Calculated properties

formula, symmetry, case, functional, remark, result
orthorhombic Na2NiO2, "Cmc21, No. 36", electrons in the conduction band, r²SCAN+U+SOC, -, Seebeck coefficient S at T = 600 K and doping concentration 1e+18 cm⁻³ -838 μV K⁻¹; Seebeck coefficient S at T = 600 K and doping concentration 1e+19 cm⁻³ -640 μV K⁻¹; Seebeck coefficient S at T = 600 K and doping concentration 1e+20 cm⁻³ -441 μV K⁻¹; Seebeck coefficient S at T = 600 K and doping concentration 1e+21 cm⁻³ -243 μV K⁻¹
Ba5Zn2(BO3)4F2, C2/c, holes, r²SCAN+SOC, "The holes are so heavy that they may hop rather than move in bands, which the calculation assumes", Seebeck coefficient S at T = 600 K and doping concentration 1e+18 cm⁻³ 785 μV K⁻¹; Seebeck coefficient S at T = 600 K and doping concentration 1e+19 cm⁻³ 587 μV K⁻¹; Seebeck coefficient S at T = 600 K and doping concentration 1e+20 cm⁻³ 389 μV K⁻¹; Seebeck coefficient S at T = 600 K and doping concentration 1e+21 cm⁻³ 197 μV K⁻¹
alpha-triphosphorus pentanitride, "C2/c, No. 15", electrons in the conduction band, HSE06+SOC, -, Seebeck coefficient S at T = 600 K and doping concentration 1e+18 cm⁻³ -686 μV K⁻¹; Seebeck coefficient S at T = 600 K and doping concentration 1e+19 cm⁻³ -488 μV K⁻¹; Seebeck coefficient S at T = 600 K and doping concentration 1e+20 cm⁻³ -291 μV K⁻¹
C4H7InO5, Cmcm, holes, HSE06+SOC, -, Seebeck coefficient S at T = 600 K and doping concentration 1e+18 cm⁻³ 709 μV K⁻¹; Seebeck coefficient S at T = 600 K and doping concentration 1e+19 cm⁻³ 511 μV K⁻¹; Seebeck coefficient S at T = 600 K and doping concentration 1e+20 cm⁻³ 314 μV K⁻¹; Seebeck coefficient S at T = 600 K and doping concentration 1e+21 cm⁻³ 128 μV K⁻¹